DFT results

When luzonite-type InGa3P4 (space group P-43m) is calculated with DFT (r2SCAN), the conduction band edge slope dE_c/dT at room temperature with fixed lattice parameters is -0.18 meV/K, the fixed-lattice zero-point renormalisation of the conduction band edge is -30 meV and the fixed-lattice ΔE$_{CBM}$(300 K) is -67 meV.
We ran r²SCAN+SOC on electrons in AgYSi (space group P$\bar{6}$2m) (remark: The undoped crystal's own electrons and holes change the coefficient by 10 μV/K or more up to 10²⁰ per cm³ at 300 K, up to 10²¹ at 600 K and up to 10²¹ at 900 K, and the second set's often at heavier doping and lower temperature too. Those values hang on the overlap, and on giving electrons and holes the same relaxation time. r2SCAN can close a real gap. HSE06 gives these bands no gap) and found that its Seebeck coefficient at 900 K and a carrier concentration of 1e+18 cm⁻³ is -5 uV/K, its Seebeck coefficient at 900 K and a carrier concentration of 1e+19 cm⁻³ is -6 uV/K, its Seebeck coefficient at 900 K and a carrier concentration of 1e+20 cm⁻³ is -12 uV/K and its Seebeck coefficient at 900 K and a carrier concentration of 1e+21 cm⁻³ is -38 uV/K.
We ran DFT (r2SCAN) on Pd$_{8}$V$_{2}$Sb (space group C2/m) and found that its Sb 5p orbital occupancy per atom is 3.2 and its mean energy of the filled antimony 5p states measured from the Fermi level is -4.63 eV.
When holes in MoSi2-type Al$_{2}$Os is calculated with HSE06+SOC, the maximum PF/τ at room temperature is 16 ×10¹⁰ W/(m K² s), the maximum PF/τ at 600 K is 52 ×10¹⁰ W/(m K² s) and the maximum PF/τ at 900 K is 95 ×10¹⁰ W/(m K² s).